Task: estimate the DFT-r2SCAN result for Eu$_2$YbSbO$_6$ (P2$_1$/c, monoclinic).
Answer: unit cell volume (20 atoms) 276.0 Å³

Q: What does DFT-PBEsol give for niobium monophosphide (NbP) (P$\bar{6}$m2, hexagonal)?
A: The unit cell volume (Z = 1) is 31.18 Å³ and the volume per atom is 15.59 Å³.

Task: estimate the DFT-r2SCAN result for rocksalt yttrium monoselenide (Fm$\bar{3}$m, cubic).
Answer: unit cell volume (Z = 4) 191.1 Å³ and volume per atom 23.89 Å³

Q: What does PBEsol+U give for Li$_2$MoSe$_4$ (Fd$\bar{3}$m, cubic)?
A: The unit cell volume (Z = 8) is 1268 Å³.

Task: estimate the MACE-MPA-0 (machine-learned potential) result for Co$_3$Pt$_3$Fe$_2$ (R3m, rhombohedral).
Answer: unit cell volume (hexagonal axes) 321.3 Å³ and number of atoms in the cell 24

Task: estimate the HISS result for Ga7PSb6 (I-4m2).
Answer: unit cell volume 756.2 Å³ and number of formula units Z 2

Task: estimate the DFT-PBE result for zincblende boron monophosphide (F$\bar{4}$3m, cubic).
Answer: unit cell volume (Z = 4) 93.99 Å³

Q: What does SCAN give for Cu2Al3 (P-3m1)?
A: The unit cell volume (Z = 1) is 71.37 Å³.

Task: estimate the DFT-PBEsol result for Ba$_2$LaSbO$_6$ (Fm$\bar{3}$m, cubic).
Answer: unit cell volume (40 atoms) 641.8 Å³

Task: estimate the DFT-PBEsol result for B2 MnPd (remark: not the ground state).
Answer: unit cell volume 28.91 Å³ and number of formula units Z 1

Task: estimate the DFT-r2SCAN result for Ba$_2$In$_3$Ge$_2$ (C2/m, monoclinic).
Answer: unit cell volume (14 atoms) 414.7 Å³

Q: What does DFT-r2SCAN give for Ba$_2$Pt$_6$AlSi (R$\bar{3}$m, rhombohedral)?
A: The unit cell volume (hexagonal axes) is 640.8 Å³ and the number of atoms in the cell is 30.